r2SCAN run on MgV4Ru5 intermetallic (P4/mmm) finished: shear modulus G = 106 GPa, Young's modulus (Y) = 273 GPa, Poisson's ratio ν = 0.29, ρ_calc = 8.89 g/cm³, bulk modulus = 211 GPa, universal elastic anisotropy index = 0.03
r2SCAN run on Ti6AlSnO (titanium aluminum tin oxide) (Pmn21) finished: calculated VBM–CBM gap = 0.00 eV
r2SCAN run on Nb10Si7 (niobium silicide) (P-31m) finished: shortest Nb–Si bond length = 2.46 Å, shortest Nb–Nb distance = 2.66 Å
r2SCAN run on HfAlB4 (hafnium aluminum boride) (P6/mmm) finished: wavelength at the reflectance minimum = 420 nm, R_min at the reflectivity dip = 38 %
TPSS run on SrAu2Zn2 (I4/mmm) finished: average volume per atom = 21.2 Å3/atom
r2SCAN run on Sc3Ti (P63/mmc) finished: formation enthalpy = 0.08 eV per atom
r2SCAN+rVV10 run on C13H6F4I2N2S (P-1) finished: E above hull = 317 meV atom⁻¹, E_coh = 5.00 eV per atom, ρ_calc = 2.41 g/cm³, formation enthalpy with spin-orbit coupling = -0.237 eV per atom
AMSET without the carriers' screening of phonons (r2SCAN's bands fitted to HSE06's, with spin-orbit coupling) run on Tl2Ni2O7 (thallium nickel oxide) (C2) finished: n-type carrier mobility at 900 K computed with AMSET = 1 cm2/V·s, AMSET power factor at 900 K and optimal electron doping = 4.9 μW/(cm K²), AMSET-predicted Seebeck coefficient α at 900 K for 10¹⁹ cm⁻³ electron doping = -546 μV K⁻¹, peak n-type ZT at 900 K with an assumed lattice thermal conductivity = 0.39, AMSET electron mobility along the second-best axis at 900 K = 1 cm2/V·s, Fröhlich scattering rate for electrons in the pristine material at 900 K = 646.4 per ps
r2SCAN with HSE06 band edges run on BaNb2O6 (barium niobium oxide) (Pbam), Vac_Nb finished: (+3/+2) charge transition level below the CBM = 3.27 eV
r2SCAN run on NbVMn intermetallic (Amm2) finished: Nb 4d projected DOS at the Fermi level (states/eV per Nb atom) = 0.59, V 3d projected DOS at the Fermi level (states/eV per V atom) = 0.77, Mn 3d projected DOS at the Fermi level (states/eV per Mn atom) = 0.72
r2SCAN+rVV10 run on K3Na2TlCl6 (C2/m) finished: zz component of the Na electric-field-gradient tensor in its principal axis system = 0.22 ×10²¹ V/m², asymmetry parameter η of the Na EFG tensor = 0.71, absolute value of eQV_zz/h at the sodium nucleus = 0.544 MHz, frequency of the uppermost Na NQR line = 0.294 MHz, zz component of the Tl electric-field-gradient tensor in its principal axis system = -4.77 ×10²¹ V/m², asymmetry parameter η of the Tl EFG tensor = 0.56
HSE06 run on a-La40O60 (at.%), Vac_La (remark: this method failed its lab check; a learned potential made the glass) finished: site-to-site spread (1σ) of the (-1/-2) transition level above the valence band maximum = 0.12 eV, site-to-site spread (1σ) of the (-2/-3) transition level above the valence band maximum = 0.15 eV, site-to-site spread (1σ) of the (-1/-3) transition level above the valence band maximum = 0.13 eV
r2SCAN run on Rb4Hf2B7N7F12 (P3) finished: calculated min. direct gap = 5.35 eV
r2SCAN run on CsRb2K3F6 (C2/m) finished: electron effective mass along an axis tilted 20 degrees from [10−1] = 0.53 m₀, electron effective mass perpendicular to that direction = 0.49 m₀
r2SCAN+rVV10 run on BaLa2S4 (barium lanthanum sulfide) (I-42d) finished: density-of-states mass of conduction electrons = 0.77 m₀, conduction-band effective DOS at 300 K = 1.7e+19 per cm³, energy offset of the second conduction band from the first = 0.02 eV, effective hole mass = 1.2 m₀, hole density-of-states effective mass = 2.8 m₀, effective density of states for holes at T = 300 K = 1.2e+20 per cm³
r2SCAN + spin-orbit coupling run on half-Heusler HfRhBi, conduction electrons (remark: The undoped crystal's own electrons and holes change the coefficient by 10 μV/K or more up to 10¹⁸ per cm³ at 600 K and up to 10¹⁹ at 900 K, and the second set's often at heavier doping and lower temperature too. Those values hang on the gap, and on giving electrons and holes the same relaxation time. HSE06 gives these bands a gap of 0.76 eV) finished: Seebeck coefficient (1e+18 cm⁻³ doping, 300 K) = -297 μV K⁻¹, Seebeck coefficient (1e+19 cm⁻³ doping, 300 K) = -131 μV K⁻¹, Seebeck coefficient (1e+20 cm⁻³ doping, 300 K) = -50 μV K⁻¹